First-principles data

r2SCAN+rVV10, against HSE06's band edges predicts that interstitial Na in GeAsSe in Pnna has a defect's donor level, below the conduction-band bottom of 0.34 eV, a defect's acceptor level, above the valence-band top of 1.92 eV and a defect's deepest level, from the nearer band edge of 0.34 eV.

r2SCAN meta-GGA predicts that Sr<sub>2</sub>Al(CO<sub>3</sub>)F<sub>5</sub> in P2<sub>1</sub>/c, #14 has a mean Bader charge (Sr) of 1.73 e, a mean Bader charge (Al) of 2.63 e, a mean Bader charge (C) of 2.37 e, a mean Bader charge (O) of -1.36 e and a mean Bader charge (F) of -0.88 e.